First-principles data

CrPSe2S2 (C2/m); r2SCAN+rVV10; distance to the convex hull: 22 meV/atom; cohesive energy (E_coh): 3.65 eV atom⁻¹; crystal density: 3.86 g/cm³
tetragonal SrCaO2 (I4_1/amd, #141), point defect Va_Ca; HSE06; (-/2-) thermodynamic transition level above the valence band edge: 0.83 eV; (-/2-) thermodynamic transition level below the conduction band edge: 4.18 eV
orthorhombic BaSr2MoN4 (Pmn2_1, #31); r²SCAN; electron band mass: 1.20 m_0
cubic Y7In (Fm-3m, #225); r²SCAN; interband ε2 at 0.5 eV: 103; interband ε2 at 0.75 eV: 56; interband ε2 at 1 eV: 34; interband ε2 at 1.25 eV: 34; interband ε2 at 1.5 eV: 23; interband ε2 at 2 eV: 11
triclinic C24H30O18P6Tb2 (P-1, #2); r2SCAN+rVV10; Tb 5d PDOS per atom integrated over occupied states: 1.1; occupied Tb 5d band centre relative to the VBM: -4.33 eV; H 1s PDOS per atom integrated over occupied states: 0.6; occupied H 1s band centre relative to the VBM: -5.74 eV; C 2p PDOS per atom integrated over occupied states: 3.0; occupied C 2p band centre relative to the VBM: -4.46 eV
monoclinic Ca8NiAu2 (C2/m, #12); r²SCAN; stiffness coefficient c44: 6.4 GPa; stiffness coefficient c55: 16.2 GPa; stiffness coefficient c66: 10.5 GPa; stiffness coefficient c15: -3.4 GPa; stiffness coefficient c25: 1.1 GPa; stiffness coefficient c35: 1.9 GPa
MgAg14Sb (Amm2); r²SCAN; volume: 17.9 Å^3/atom
rhombohedral Li2MgSe2 (R3m, #160), bands: hse06, direction: fastest, kelvin: 300, field: 100, length: 50; ensemble Monte Carlo (on r2SCAN's valleys corrected by HSE06); Monte Carlo electron mobility along the field: 240 cm² V⁻¹ s⁻¹
C15H12Au2Cl6N4 (P-1); r2SCAN+rVV10; distance to the convex hull: 289 meV/atom; cohesive energy (E_coh): 4.66 eV atom⁻¹; crystal density: 2.80 g/cm³; SOC-corrected formation energy: -0.093 eV atom⁻¹
Mn8Sn (I4/mmm), +1% uniaxial strain along [001]; PBEsol; density of states N(E) averaged over approximately EF ± 0.2 eV: 1.157 states/eV per atom; E(ε) − E(0): 0.708 meV/atom; uniaxial stress (tension positive): 1.912 GPa
monoclinic AgAuICl (Cc, #9); HSEsol; calculated direct band gap: 3.55 eV; calculated band gap including spin-orbit coupling: 2.93 eV; crystal density: 6.25 g/cm³; energy above the lowest-energy combination of other phases: 45 meV/atom
amorphous In72Si19Zn9 oxide; r²SCAN (remark: a learned potential made the glass); static dielectric constant ε0: 12.690